DFT results

According to r2SCAN, Rh2TiS4 (space group #12) has a conventional cell volume (Z = 2) of 237.7 Å³.
At the r2SCAN level, GaVO4 (space group #82) shows a conventional cell volume (Z = 2) of 232.6 Å³ and a volume per atom of 19.38 Å³.
According to r2SCAN, Tc5N3 (space group #187) has a unit cell volume of 86.32 Å³ and a number of atoms in the cell of 8.
At the PBEsol level, hexagonal TaSi2 shows a unit-cell volume of 128.7 Å³ and a number of atoms in the cell of 9.
At the PBEsol level, YHfN2 (space group R-3m) shows a unit cell volume (hexagonal axes) of 151.5 Å³ and a number of atoms in the cell of 12.
According to HSE06, RuW3O8 (space group Immm) has a conventional cell volume of 262.6 Å³ and a number of atoms in the cell of 24.
At the GAM level, CuGa3As2Te2 (space group #115) shows a cell volume of 219.4 Å³ and a number of atoms in the cell of 8.
At the LDA level, MgCoGe (space group #129) shows a unit cell volume of 88.44 Å³ and a number of atoms in the cell of 6.